Simulation summary

Calculations on kappa-Co3AlC [Pm-3m] with MACE-MPA-0 (machine-learned potential) yield a unit-cell volume (Z = 1) of 51.43 Å³.
With PBEsol, we obtain for γ-tin(IV) nitride a unit-cell volume of 739.9 Å³, a number of atoms in the cell of 56 and a volume per atom of 13.21 Å³.
Calculations on CaSnSr [Pnma, orthorhombic] with r2SCAN yield a unit-cell volume of 419.8 Å³ and a number of formula units Z of 4.
Calculations on titanium monoselenide (TiSe) [P-6m2, hexagonal] with r2SCAN+rVV10 yield a unit-cell volume (Z = 1) of 33.86 Å³.
With rVV10, we obtain for Mg2Ni [Fm-3m, cubic] a unit-cell volume of 231.4 Å³ and a number of atoms in the cell of 12.
With r2SCAN+D4, we obtain for Cl6OS2 [P1, triclinic] a unit-cell volume of 259.0 Å³ and a number of atoms in the cell of 9.
With MACE-MPA-0 (machine-learned potential), we obtain for MgGeSi2P4 [I-4] a unit-cell volume of 343.3 Å³ and a number of formula units Z of 2.
Calculations on Al2AuPt2Ru [P-4m2, tetragonal] with r2SCAN yield a unit-cell volume (Z = 1) of 105.1 Å³.
With r2SCAN, we obtain for Ca4S3Se [Pm-3m, cubic] a unit-cell volume of 191.5 Å³ and a number of formula units Z of 1.
Calculations on FMoNbO5 [Pm, monoclinic] with r2SCAN+rVV10 yield a unit-cell volume (Z = 1) of 99.60 Å³ and a volume per atom of 12.45 Å³.
Calculations on Nb7Ru [I4/mmm] with vdW-DF-cx yield a unit-cell volume of 270.9 Å³, a number of atoms in the cell of 16 and a volume per atom of 16.93 Å³.
Calculations on HfPdGeSi [Pmn21] with optPBE-vdW yield a unit-cell volume (Z = 2) of 142.8 Å³.